DFT results

| crystal | symmetry | case | functional | remark | result |
|---|---|---|---|---|---|
| AlTlPAs | R3m | - | r²SCAN | - | lowest optical phonon at the zone centre (negative if imaginary) 51.78 cm⁻¹; mean lattice thermal conductivity at 300 K 18.49 W/(m K); lattice thermal conductivity across the c axis at 300 K 20.93 W/(m K); lattice thermal conductivity along the c axis at 300 K 13.60 W/(m K); mean lattice thermal conductivity at 300 K with a single isotope of each element 18.57 W/(m K) |
| Al$_2$Zn$_4$Ti$_3$ | C2/m | - | r²SCAN | - | mean interband ε2 from 800 to 2500 nm 30 |
| SrLiKI$_4$ | P2$_1$/m | - | r²SCAN+rVV10 | - | mean Bader basin volume (K) 23.6 Å³; mean Bader basin volume (Li) 3.8 Å³; mean Bader basin volume (Sr) 21.2 Å³; mean Bader basin volume (I) 55.2 Å³ |
| Hf3Au4Si2 | P-62m | - | r²SCAN | - | plasma frequency 2.51 eV; rms Fermi velocity 3.57 ×10⁵ m/s; resistivity times mean free path 28.8 ×10⁻¹⁶ Ω m²; lowest plasma frequency 2.42 eV; highest plasma frequency 2.68 eV; resistivity times mean free path along best axis 25.4 ×10⁻¹⁶ Ω m² |
| BaTi5O11 | P21/c | F on O's site, site 4e at 0.21 0.57 0.67 | HSE | further charges may be stable | transition level above valence band (+1/0) 3.69 eV; transition level below conduction band (+1/0) 0.68 eV |
| Mn$_4$MgP$_2$ | Cmmm | - | r²SCAN | - | resistivity times mean free path along worst axis 290 ×10⁻¹⁶ Ω m² |
| VCrB | Cmcm | - | r²SCAN | - | field gradient Vzz (V) -0.87 ×10²¹ V/m²; field gradient's asymmetry (V) 0.70; quadrupole coupling size (V) 1.09 MHz; highest NQR line (V) 0.222 MHz; field gradient Vzz (Cr) -1.23 ×10²¹ V/m²; field gradient's asymmetry (Cr) 0.46 |
| MnSnO4 | I41md | - | r²SCAN | - | largest atomic moment 2.49 μB; magnetisation 0.00 T; lead of parallel spins over the best other order -16 meV per magnetic atom |